Simulation summary

Within r²SCAN, Fe2ScSiC in Cmcm is found to have a unit cell volume of 248.2 Å³ and a number of atoms in the cell of 20.